DFT results

Ag2Ta4O11 (C2/c) was studied in r²SCAN, where its net magnetic moment equals 0.00 μB per formula unit.
wurtzite ZnSe (#186) was studied in r²SCAN, where its net magnetic moment equals 0.00 μB per formula unit.
Within r2SCAN+U, KTiF4 (#62) is found to have a net magnetic moment of 0.00 μB per formula unit.
Within r2SCANh, LiMgHf2Ir2AlSn (#160) is found to have a net magnetic moment of 0.00 μB per formula unit.
Cd2P2Se6 (#162) was studied in rev-vdW-DF2, where its net magnetic moment equals 0.00 μB per formula unit.
YMnIn (#38) was studied in r²SCAN, where its net magnetic moment equals 1.01 μB per formula unit.
Within PBE, BaCaAu2Ge2 (#164) is found to have a net magnetic moment of 0.00 μB per formula unit.
Within r²SCAN, ScGaHfO5 (#11) is found to have a net magnetic moment of 0.00 μB per formula unit.
ThGe2O6 (#162) was studied in r²SCAN, where its net magnetic moment equals 0.00 μB per formula unit.
Hf2Sn (#139) was studied in r²SCAN, where its net magnetic moment equals 0.00 μB per formula unit.
HfZr2VS8 (#156) was studied in PBE (remark: another spin order may be lower), where its net magnetic moment equals 1.01 μB per formula unit.
Zn8Ta15MoN32 (#1) was studied in r²SCAN, where its net magnetic moment equals 0.00 μB per formula unit.